Computed values

Sc₄AlSnN (space group Cmcm) / r2SCAN / absorption of a small sphere in water (400 to 700 nm) 17 μm²/μm³ / absorption of a small sphere in water (700 to 1350 nm) 4.7 μm²/μm³
Nd₂SiS (101) surface (space group Cmcm) / r2SCAN+rVV10 / surface energy 1.01 J/m²
Cs₂H₂Po (space group C2/c) / r2SCAN + spin-orbit coupling / valence spin splitting 0.00 meV / valence spin splitting coefficient α 0.00 eV Å / conduction spin splitting 0.00 meV / conduction spin splitting coefficient α 0.00 eV Å
MgAgAs-type HoAuSn, free carriers (electrons) / HSE06 / Seebeck coefficient at 900 K (doping 1e+18 per cm³) -8 μV/K / Seebeck coefficient at 900 K (doping 1e+19 per cm³) -38 μV/K / Seebeck coefficient at 900 K (doping 1e+20 per cm³) -181 μV/K / Seebeck coefficient at 900 K (doping 1e+21 per cm³) -87 μV/K